r2SCAN+U predicts that NiGe2O5 (P1) has a net magnetic moment per formula unit of 0.00 μB. r2SCAN+U predicts that AgCuAlF₆ (C2/c) has a net magnetic moment per formula unit of 0.00 μB. r2SCAN predicts that ThCoP (P6₃/mmc) has a net magnetic moment per formula unit of 0.00 μB. r2SCAN predicts that Li₂CdCl₄ (P4₁22) has a net magnetic moment per formula unit of 0.00 μB. PBE+D3(BJ) gives BiVS₄ (P2/m) a net magnetic moment per formula unit of 0.02 μB. PBE predicts that CaTe (Cmcm) has a net magnetic moment per formula unit of 0.00 μB. r2SCAN predicts that GdCuGa2 (Cmcm) has a net magnetic moment per formula unit of 7.3 μB. r2SCAN predicts that LaPd₃Si₂ (Imma) has a net magnetic moment per formula unit of 0.25 μB. rSCAN gives VO₂ (P4₂nm) (remark: not the ground state) a net magnetic moment per formula unit of 0.00 μB. r2SCAN gives Fe8Ir (R-3) a net magnetic moment per formula unit of 22.40 μB. PBE predicts that LiRu3Si2 (P6/mmm) (remark: another spin order may be lower) has a net magnetic moment per formula unit of 1.11 μB. rev-vdW-DF2 gives VPt₄SSe₉ (P3m1) (remark: another spin order may be lower) a net magnetic moment per formula unit of 1.42 μB. r2SCAN gives MgCuNiF₆ (P3̄1c) (remark: another spin order may be lower) a net magnetic moment per formula unit of 3.00 μB. r2SCAN gives CsLiTe₂ (I4/mcm) a net magnetic moment per formula unit of 0.00 μB. r2SCAN gives Fe₅Ni₆Sn (C2/m) (remark: another spin order may be lower) a net magnetic moment per formula unit of 18.04 μB. PBE predicts that ErV₂B₆ (P6/mmm) (remark: 4f moments left out) has a net magnetic moment per formula unit of 0.00 μB. r2SCAN gives Y2Ni2Pb (P4/mbm) a net magnetic moment per formula unit of 0.00 μB. r2SCAN+rVV10 predicts that BaThTe₄ (Cmcm) has a net magnetic moment per formula unit of 0.00 μB. r2SCAN gives RuCo₃Ag (R3m) (remark: another spin order may be lower) a net magnetic moment per formula unit of 6.51 μB. WC predicts that MnSnBi (Fmmm) (remark: another spin order may be lower) has a net magnetic moment per formula unit of 3.05 μB. B3LYP predicts that CrF₂ (P2₁/c) (remark: in its own antiferromagnetic order) has a net magnetic moment per formula unit of 0.00 μB. PBEsol predicts that MnBeZn₂O₄ (I4̄2m) (remark: another spin order may be lower) has a net magnetic moment per formula unit of 5.00 μB. PBEsol gives spinel CoRh₂O₄ a net magnetic moment per formula unit of 0.00 μB. PBE gives Ca2CuO3 (Immm) (remark: in its own antiferromagnetic order) a net magnetic moment per formula unit of 0.00 μB.